DFT results

- SrAgP (0001) (P6_3/mmc) with a BN (0001) (P6_3/mmc) overlayer: r2SCAN+rVV10 work of separation per unit area 0.378 J m-2, minimum distance across the interface d_min 3.06 Å, interfacial dipole -0.0333 eV
- R-3m RbSmSe2(10-14) on R-3m RbNdSe2(10-14): r2SCAN+rVV10 work of separation per unit area 0.909 J m-2, minimum distance across the interface d_min 2.94 Å, interfacial dipole 0.168 eV
- Ni3Sn4 (001) (C2/m) with a NbN (10-10) (P-6m2) overlayer: r2SCAN+rVV10 work of separation per unit area 1.95 J m-2, minimum distance across the interface d_min 1.91 Å, ΔΦ (film relative to the substrate) 1.25 eV
- CuPd (110) coating on Nb2O5 (110): r2SCAN+rVV10 (remark: this method failed a lab check: a work of adhesion's change between two substrates) interface separation energy 1.12 J m-2, adhesion energy Wad (capped at twice the metal's surface energy) 1.12 J m-2, angle of contact 115 degrees
- CdZnTe2 (100) (P-4m2) [zincblende (110)] with a PbTe (100) (Fm-3m) overlayer: r2SCAN+rVV10 work of separation per unit area 0.288 J m-2, minimum distance across the interface d_min 2.95 Å, interfacial dipole -0.456 eV
- LaLuO3 (100) (Pnma) with a Fe (110) (Im-3m) overlayer: r2SCAN+rVV10 (remark: this method failed a lab check: work of separation) work of separation per unit area 1.79 J m-2
- SrZn2As2 (10-11) (P-3m1) with a GaN (10-10) (P6_3mc) overlayer: r2SCAN+rVV10 work of separation per unit area 1.03 J m-2, minimum distance across the interface d_min 1.98 Å, interfacial dipole 0.59 eV
- Sr3Sn2O7 (100) (Cmcm) with a NdN (100) (Fm-3m) overlayer: r2SCAN+rVV10 work of separation per unit area 0.70 J m-2, minimum distance across the interface d_min 2.53 Å, interfacial dipole 0.90 eV
- two-layer Ta2CS2: r2SCAN+rVV10 (remark: this method failed a lab check: work of separation) separation energy per unit area 0.389 J m-2
- Pm-3m ScPt3(111) on Pm-3m YPt3(111): r2SCAN+rVV10 work of separation per unit area 4.36 J m-2, minimum distance across the interface d_min 2.78 Å, ΔΦ (film relative to the substrate) 0.419 eV
- P-43n Ag3PO4(110) on Fm-3m NiO(100): r2SCAN+rVV10 work of separation per unit area 1.13 J m-2, minimum distance across the interface d_min 2.09 Å, interfacial dipole 0.21 eV
- Pnma HfSi(001) on Fm-3m Cu(111), fit 2: r2SCAN+rVV10 work of separation per unit area 3.15 J m-2, minimum distance across the interface d_min 2.26 Å, ΔΦ (film relative to the substrate) -1.15 eV
- In (101) coating on Ti-terminated Ti2AlN (0001): r2SCAN+rVV10 interface separation energy 3.00 J m-2, adhesion energy Wad (capped at twice the metal's surface energy) 1.03 J m-2, angle of contact 0 degrees, film–substrate separation 2.33 Å
- YSF (10-10) (P6_3/mmc) with an Al (110) (Fm-3m) overlayer: r2SCAN+rVV10 (remark: this method failed a lab check: work of separation) work of separation per unit area 0.467 J m-2
- TiAl3 (001) (I4/mmm) with a HfN (100) (Fm-3m) overlayer: r2SCAN+rVV10 work of separation per unit area 2.56 J m-2, minimum distance across the interface d_min 2.29 Å, ΔΦ (film relative to the substrate) -2.17 eV
- TmAu (111) (Pm-3m) with a Mo2N (001) (I4_1/amd) overlayer: r2SCAN+rVV10 work of separation per unit area 2.93 J m-2, minimum distance across the interface d_min 2.27 Å, ΔΦ (film relative to the substrate) 0.19 eV